{"formula": "MgGeO2", "sg": "R-3m", "xc": "GGA-PBEsol", "energy of formation [eV per atom]": -1.67}
{"formula": "SrPdSi3", "sg": "I4mm", "xc": "GGA-PBE", "energy of formation [eV per atom]": -0.53}
{"formula": "LuZr2Be3B3", "sg": "P-6m2", "xc": "r²SCAN", "energy of formation [eV per atom]": -0.52}
{"formula": "Zn2FeInO5", "sg": "P6_3/mmc", "xc": "r2SCAN+U", "energy of formation [eV per atom]": -1.76}
{"formula": "Li9Cr2F15", "sg": "C2/m", "xc": "r2SCAN+U", "energy of formation [eV per atom]": -3.13}
{"formula": "ReO(PO4)", "sg": "C2/c", "xc": "r²SCAN", "energy of formation [eV per atom]": -1.98}
{"formula": "NdNiGa2", "sg": "Cmmm", "xc": "GGA-PBE", "energy of formation [eV per atom]": -0.63}
{"formula": "VRuSi", "sg": "F-43m", "xc": "vdW-DF2", "remark": "doubtful: it includes the strain energy of another functional's geometry", "energy of formation [eV per atom]": -0.16}
{"formula": "Sr2BiGaO6", "sg": "P2_1/c", "xc": "r²SCAN", "energy of formation [eV per atom]": -2.19}
{"formula": "Ba2SnSbO6", "sg": "Fm-3m", "xc": "r²SCAN", "energy of formation [eV per atom]": -2.31}
{"formula": "LaThN2Cl", "sg": "P3m1", "xc": "r²SCAN", "energy of formation [eV per atom]": -2.16}
{"formula": "ScAuSn", "sg": "P6_3/mmc", "xc": "MACE-MPA-0 (machine-learned potential)", "energy of formation [eV per atom]": -0.61}
{"formula": "BaCrF8", "sg": "P-1", "xc": "r2SCAN+rVV10", "energy of formation [eV per atom]": -2.77}
{"formula": "Sc3Ru2C3", "sg": "Cmcm", "xc": "r²SCAN", "energy of formation [eV per atom]": -0.24}
{"formula": "double perovskite Cs2KAgF6", "xc": "r²SCAN", "energy of formation [eV per atom]": -2.37}
{"formula": "CuAu-ordered In0.5Ga0.5Sb", "xc": "GGA-PBEsol", "energy of formation [eV per atom]": -0.08}
{"formula": "TaOF3", "sg": "P212121", "xc": "r2SCAN+rVV10", "energy of formation [eV per atom]": -3.32}
{"formula": "wurtzite Si0.5Ge0.5", "xc": "GGA-PBEsol", "energy of formation [eV per atom]": 0.03}
{"formula": "NiZrSe2", "sg": "P2_1/m", "case": "ISPIN = 1", "xc": "r2SCAN+rVV10", "energy of formation [eV per atom]": -1.11}
{"formula": "Sc2Tc3Ru", "sg": "P6_3/mmc", "xc": "r²SCAN", "energy of formation [eV per atom]": -0.37}
{"formula": "NaPr2OsO6", "sg": "P2_1/c", "xc": "r²SCAN", "energy of formation [eV per atom]": -2.58}
{"formula": "antifluorite Ir2P", "xc": "GGA-PBEsol", "energy of formation [eV per atom]": -0.44}
{"formula": "LaCl3", "sg": "Pnma", "experiment": "LaCl3 (P63/m): formation enthalpy -256.18 kcal/mol (298 K, solution calorimetry)", "xc": "r²SCAN", "energy of formation [eV per atom]": -2.75}
{"formula": "Sc2CCl2", "sg": "R-3m", "xc": "r2SCAN+rVV10", "energy of formation [eV per atom]": -1.88}
{"formula": "TaWMoRu", "sg": "F-43m", "xc": "r²SCAN", "energy of formation [eV per atom]": -0.12}
{"formula": "CaCu3Zn2", "sg": "P6/mmm", "xc": "r²SCAN", "energy of formation [eV per atom]": -0.20}
{"formula": "PtAu", "sg": "P6_3/mmc", "xc": "GGA-PBEsol", "energy of formation [eV per atom]": 0.04}
{"formula": "βII-Li3VO4", "xc": "r2SCAN+D3", "energy of formation [eV per atom]": -2.58}
{"formula": "MgI2", "sg": "I-42d", "experiment": "MgI2 (P-3m1): formation enthalpy -86 kcal/mol (298 K)", "xc": "HSE06+D3", "energy of formation [eV per atom]": -1.11}
{"formula": "zinc-blende CdSe", "sg": "F-43m", "experiment": "CdSe (P63mc): formation enthalpy -144.8 kJ/mol", "xc": "PET-MAD-S 1.6 (machine-learned potential)", "energy of formation [eV per atom]": -0.76}
{"formula": "TaW", "sg": "Cmmm", "xc": "PET-OMat-S (machine-learned potential)", "energy of formation [eV per atom]": -0.06}
{"formula": "MgAl6Te2", "sg": "P-4m2", "xc": "GGA-PBEsol", "energy of formation [eV per atom]": -0.03}